[r2SCAN+rVV10] melt-quenched amorphous Al–La–Y–Ti–O (19.7 at.% Al, 11.8 at.% La, 5.1 at.% Y, 2.8 at.% Ti and 60.6 at.% O) (remark: a learned potential made the glass): vibrational entropy at 300 K = 2.26 k_B per atom, zero-point energy = 73.5 meV/atom
[r2SCAN meta-GGA] Cu9Al4 with Sb on 5 of 16 Al sites (remark: it fails the test of stability): volume change on forming from the elements = -6.67 %, heat of formation = -0.0787 eV/atom, energy above competing phases = 0.0922 eV/atom
[r2SCAN meta-GGA] CoSn₂ [No. 225]: energy above hull = 58 meV/atom, cohesive energy = 3.69 eV/atom, states at Fermi level = 0.56 per eV per atom, unenhanced Sommerfeld coefficient = 3.99 mJ/(mol K²), density = 8.50 g/cm³, formation energy with spin-orbit coupling = 0.059 eV/atom
[PET-OMat, harmonic, at constant volume, on a structure that the potential relaxed and DFT didn't] Al₂HfNd [No. 166]: harmonic heat capacity at 298 K by a learned potential = 93.6 J/(mol K)